formula & space group & case & functional & remark & result \\
\hline
Cd$_3$Mg$_3$Se$_2$Te$_4$ & #156 & under biaxial strain of +1% in the (0001) plane & RS-DDH & - & calculated smallest direct gap 1.993 eV \\
LaRh4Sn6 & I-42m & - & HSE06 & - & density of states within about 0.4 eV of the Fermi level 0.320 states/eV per atom \\
Br$_2$Cl$_6$CrSn$_3$ & #12 & - & r2SCAN+U+rVV10 & - & electron density of states mass 1.5 m_e; effective density of conduction states at 300 K 4.8e+19 per cm³; distance to the next conduction band of its spin 0.69 eV; hole mass 1.6 m_e; hole density of states mass 2.8 m_e; effective density of valence states at 300 K 1.1e+20 per cm³ \\
Al$_3$FeSc$_4$ & #123 & - & r2SCAN+DMFT at 600 K with a fixed double counting & - & magnetic ions' share of the states at the poorer edge of the gap by DMFT, taken as 0 if there is no gap or a wide band sets it 0.00 %; mean lasting moment of the Fe atoms by DMFT 0.06 μB \\
LaN$_2$ & #15 & (010) facet, 8.2-Å-thick slab & HSE06 & doubtful: it includes the strain energy of another functional's geometry & surface energy 0.83 J/m2 \\
BeAg2GeSe4 & I-4 & Cl substituting for Se, 1 in 16 & HSE06 & - & substitution energy 0.14 eV \\
O$_8$Sb$_2$ScTl & #65 & - & r²SCAN & - & energy above hull 36 meV/atom; cohesive energy 4.69 eV/atom; density 6.86 g/cm³; formation energy with spin-orbit coupling -1.849 eV/atom \\
O$_6$Pt$_3$Zn & #65 & substitutional C on the O site, Wyckoff position 8p (0.21, 0.37, 0), chemical potentials set by the decomposition phases & r2SCAN with HSE06 band edges & further charges may be stable & formation energy with Fermi level at valence band top (charge 0) 4.40 eV \\
As$_2$Mg$_2$Sr & #164 & H at an interstitial site, at the chemical potential limit most favorable to the defect & r2SCAN+rVV10 with HSE06 band edges & - & formation energy with Fermi level at valence band top (charge +1) 0.89 eV; formation energy with Fermi level at valence band top (charge -1) 2.55 eV \\
CoFe$_3$Ni$_4$ & #123 & under +4.5% shear between [100] and [001] & GGA-PBEsol & - & largest spin moment on one atom 2.508 μB; shear stress 6.611 GPa \\
CuMgNiZn & #216 & - & r²SCAN & - & colour CIELAB (L*) 77; colour CIELAB (a*) 1; colour CIELAB (b*) 1; colour CIELAB (C*) 2 \\
GeLaSY & #160 & - & r2SCAN+rVV10 & - & permittivity at 633 nm (ε1) 4.5; permittivity at 633 nm (ε2) 8.8 \\
K$_2$O$_3$Ti & #63 & substitutional Ga on the Ti site & HSE06 & - & transition level above valence band (+1/0) 1.18 eV; transition level below conduction band (+1/0) 4.01 eV; transition level above valence band (0/-1) 1.34 eV; transition level below conduction band (0/-1) 3.85 eV \\
LiMo$_4$Nd$_2$O$_{16}$Tl & #15 & substitutional Pb on the Tl site & r2SCAN with HSE06 band edges & further charges may be stable; Its formation energy is below zero at every Fermi level, so either the crystal takes up this defect in bulk, or a competing phase that would limit it isn't listed & zero phonon line (hole capture at charge 0) 2.59 eV; relaxation energy (hole capture at charge 0) 0.92 eV; mean phonon energy (hole capture at charge 0) 79 meV; classical barrier to nonradiative capture (hole capture at charge 0) 0.76 eV; emission peak if radiative (hole capture at charge 0) 1.67 eV; emission width at 300 K (hole capture at charge 0) 0.67 eV \\
HfSeS & P3m1 & 3 + 3 superlattice & rev-vdW-DF2 & - & mean lattice thermal conductivity at 300 K 7.725 W/(m K); lattice thermal conductivity across the c axis at 300 K 10.99 W/(m K); lattice thermal conductivity along the c axis at 300 K 1.193 W/(m K); mean lattice thermal conductivity at 300 K with a single isotope of each element 7.800 W/(m K) \\
InLiNa$_2$P$_2$ & #72 & - & r2SCAN shifted to the HSE06 gap & - & calculated onset above band gap 0.17 eV; onset of direct absorption at 10 per μm 2.63 eV; direct absorption at 589 nm 2.3 per μm; efficiency of an ideal solar cell 0.5 μm thick by direct absorption 22.0 % \\